First-principles data

r2SCAN meta-GGA run on InAu₂Sr₂ [No. 15] finished: width of hyperbolic range = 0.00 eV, mean interband ε2 from 800 to 2500 nm = 41
r2SCAN meta-GGA run on Mg₁₁Ca₃ [No. 71] finished: width of hyperbolic range = 0.00 eV, mean interband ε2 from 800 to 2500 nm = 50
r2SCAN meta-GGA run on AgSeS [No. 10] finished: width of hyperbolic range = 0.00 eV, mean interband ε2 from 800 to 2500 nm = 6.1
r2SCAN meta-GGA run on Hf₄PSe₅ [No. 12] finished: width of hyperbolic range = 0.51 eV, mean interband ε2 from 800 to 2500 nm = 4.2
r2SCAN meta-GGA run on Ti6GeTe2 [P-62m] finished: width of hyperbolic range = 0.00 eV, mean interband ε2 from 800 to 2500 nm = 41
r2SCAN meta-GGA run on NaNi4P3 [P4/mmm] finished: width of hyperbolic range = 0.00 eV, mean interband ε2 from 800 to 2500 nm = 28
r2SCAN meta-GGA run on RhPt2Bi4 [C2/m] finished: width of hyperbolic range = 0.00 eV, mean interband ε2 from 800 to 2500 nm = 52
r2SCAN meta-GGA run on In₅CuIrLa [No. 44] finished: width of hyperbolic range = 0.00 eV, mean interband ε2 from 800 to 2500 nm = 40